Calculated properties

r2SCAN gives LaAu4Ga4 (P42/nmc) a free-carrier plasma frequency of 4.45 eV, a square root of the mean-square Fermi velocity of 6.20 ×10⁵ m/s, a resistivity–mean free path product (ρλ) of 16.4 ×10⁻¹⁶ Ω m², a lowest plasma frequency ωp of 3.79 eV, a ħω_p (max) of 4.75 eV and a resistivity–mean free path product along the best axis of 14.2 ×10⁻¹⁶ Ω m².

r2SCAN gives monoclinic ordered Sc3SiSe0.5S1.5 (C2/m) an interband contribution to ε2 at 0.5 eV of 13, an interband contribution to ε2 at 0.75 eV of 13, an interband contribution to ε2 at 1 eV of 9.8, an interband contribution to ε2 at 1.25 eV of 11, an interband contribution to ε2 at 1.5 eV of 11 and an interband contribution to ε2 at 2 eV of 12.

r2SCAN predicts that monoclinic N6TaY3Zr2 (C2/m) has a modulus of rigidity (G) of 159 GPa, a Young's modulus E of 388 GPa, a Poisson's ratio of 0.22, a density ρ of 7.73 g/cc, a bulk modulus B of 227 GPa and an AU of 0.09.

r2SCAN gives monoclinic ordered W0.5Mo0.5O3 (P21/c) a cell volume per atom of 13 Å³/atom.